a Rh (111)/Y2O3 (110) stack was studied in r2SCAN+rVV10 (remark: this method failed a lab check: a work of adhesion's change between two substrates), where its separation work equals 1.98 J m⁻², its W_adh (upper limit 2 × metal surface energy) equals 1.98 J m⁻² and its equilibrium wetting angle θeq equals 105 °.

Zr3PdPt2Zn3In3 (Imm2) (at 20 GPa) was studied in PET-OMAD-S (machine-learned potential), where its volume per atom equals 15.6 Å³ per atom.

monoclinic SrBi4S7 (Cm, monoclinic) was studied in r2SCAN+rVV10 and r2SCAN, where its peak center of the strongest Raman line equals 198 cm⁻¹, its area fraction of the most intense Raman line in per cent equals 14, its absolute Raman scattering efficiency of the strongest line equals 3400 ×10⁻⁹ per cm per sr, its Raman scattering efficiency dS/dΩ summed over all modes equals 24000 ×10⁻⁹ per cm per sr and its Tr(ε∞)/3 equals 9.86.

Holes in orthorhombic BaSrMgAsP (Cmc21, orthorhombic) was studied in HSE06 + spin-orbit coupling, where its thermoelectric power at 300 K and a carrier density of 1e+18 cm⁻³ equals 472 μV K⁻¹, its thermoelectric power at 300 K and a carrier density of 1e+19 cm⁻³ equals 283 μV K⁻¹, its thermoelectric power at 300 K and a carrier density of 1e+20 cm⁻³ equals 135 μV K⁻¹ and its thermoelectric power at 300 K and a carrier density of 1e+21 cm⁻³ equals 40 μV K⁻¹.

monoclinic Ca2Ag2Ge (C2/m, monoclinic) was studied in r2SCAN, where its real permittivity ε′ at 633 nm equals -1.6 and its dielectric loss factor ε″ at 633 nm wavelength equals 13.

Within r2SCAN+U, orthorhombic LiCoPaO4 (Imma, orthorhombic) is found to have an energy above the convex hull of 115 meV atom⁻¹, a crystallographic density Dx of 6.58 g/cm3 and a SOC-corrected formation energy of -2.753 eV/atom.

trigonal ScAlTeO6 (P-31c, trigonal) was studied in r2SCAN, where its strongest infrared line wavenumber equals 541 cm⁻¹, its infrared intensity IIR of the strongest IR-active phonon equals 2406 km/mol, its total IR intensity equals 8044 km/mol and its frequency of the highest polar LO mode equals 799 cm⁻¹.

Within r2SCAN, orthorhombic Cu3TaTe2S2 (Cmm2, orthorhombic) is found to have a square root of the per-axis mean-square displacement (MSD) of Cu at 298 K of 0.119 Å, a square root of the per-axis mean-square displacement (MSD) of Ta at 298 K of 0.081 Å, a square root of the per-axis mean-square displacement (MSD) of Te at 298 K of 0.100 Å and a square root of the per-axis mean-square displacement (MSD) of S at 298 K of 0.100 Å.

CrTiO3 (P1) was studied in r2SCAN+U, where its m*_DOS (electrons) equals 11 m₀, its CB effective density of states at 300 K equals 9e+20 per cm³, its separation between the lowest conduction band and the next one of the same spin equals 0.06 eV, its hole effective mass equals 9.7 m₀, its hole DOS effective mass equals 15 m₀ and its effective DOS Nv (T = 300 K) equals 1.4e+21 per cm³.

tetragonal Sr2RuGaN (P4/mmm, tetragonal) was studied in r2SCAN, where its reflectance (λ = 450 nm) equals 64 %, its reflectance (λ = 550 nm) equals 68 %, its reflectance (λ = 633 nm) equals 66 % and its reflectance (λ = 650 nm) equals 66 %.

SrSc4In5 (P4/mmm) was studied in r2SCAN, where its ħω_p equals 2.97 eV, its square root of the mean-square Fermi velocity equals 3.54 ×10⁵ m/s, its figure of merit ρ0λ equals 23.8 ×10⁻¹⁶ Ω m², its lowest Drude plasma frequency equals 1.88 eV, its largest principal value of ωp equals 3.38 eV and its best-axis ρλ equals 17.7 ×10⁻¹⁶ Ω m².

Within r2SCAN, tetragonal CaCr2P2 (I4/mmm, tetragonal) is found to have a real permittivity ε′ at 633 nm of 4.6 and a dielectric loss factor ε″ at 633 nm wavelength of 12.

tetragonal RbAgSe (P4/nmm, tetragonal) was studied in PBEsol, where its effective mass of electrons equals 0.11 m₀.

Within r2SCAN+rVV10, P6/mmm TaB2(10-11) on I-42d CuAlTe2(110) is found to have a shortest interatomic distance across the interface of 2.08 Å and an interfacial dipole shift of -0.0937 eV.

trigonal ScGaAl2O6 (P-3m1, trigonal) was studied in LAK, where its volume per atom equals 10.1 Å³ per atom.

Within HISS, orthorhombic Mn2Ni3Au3 (Pmmm, orthorhombic) (remark: doubtful: it relaxed to a cell whose proportions differ from the given one's by over 8%) is found to have a volume per atom of 15.1 Å³ per atom.

Within r2SCAN+rVV10, La2Si2O7 (001) with a LiF (100) overlayer is found to have an ideal work of separation (W_sep) of 0.750 J m⁻², a shortest interatomic distance across the interface of 1.81 Å and an interfacial dipole shift of -1.10 eV.

Within SevenNet-0 (machine-learned potential), monoclinic In2Al10AsP7Sb4 (Cm, monoclinic) is found to have a GH of 22.49 GPa, a Young's modulus (Voigt–Reuss–Hill average) of 60.20 GPa, a Hill-averaged Poisson ratio of 0.339, an empirically estimated Vickers hardness of 3.396 GPa, a longitudinal wave speed cL in a polycrystal of 5.070 km/s and an aggregate shear-wave velocity VS of 2.505 km/s.

Within r2SCAN+rVV10, Ru7B3 (11-20) with a LaMg3 (110) overlayer is found to have an ideal work of separation (W_sep) of 3.72 J m⁻², a shortest interatomic distance across the interface of 2.37 Å and a CPD of -1.21 eV.

orthorhombic Nb3TeSe (Cmcm, orthorhombic) was studied in r2SCAN+D3(BJ), where its crystallographic density Dx equals 7.659 g/cm3, its mean distance to the closest neighbouring atom equals 2.727 Å, its a-axis lattice constant equals 4.854 Å, its b-axis length equals 17.80 Å, its lattice constant c equals 4.869 Å and its average Nb-site bond length (first coordination sphere) equals 2.939 Å.

Electrons as charge carriers in pyrochlore Pt2In2O7 was studied in HSE06 + spin-orbit coupling, where its thermoelectric power at 300 K and a carrier density of 1e+18 cm⁻³ equals -377 μV K⁻¹ and its thermoelectric power at 300 K and a carrier density of 1e+19 cm⁻³ equals -182 μV K⁻¹.

KTl2Co2F7 (C2) was studied in r2SCAN+U, where its energy above the convex hull equals 0.0 meV atom⁻¹, its crystallographic density Dx equals 6.31 g/cm3 and its SOC-corrected formation energy equals -2.328 eV/atom.

Sr3GeV2O9 (P-3m1) was studied in r2SCAN, where its largest local moment equals 0.82 μB, its net magnetization equals 0.14 T, its absolute DOS spin polarization at EF equals 100 % and its energetic preference for ferromagnetism over the lowest-lying alternative ordering equals 5.7 meV per magnetic atom.

tetragonal TiPtAu2 (P4/mmm, tetragonal) was studied in HSE06, where its theoretical bandgap equals 0.00 eV.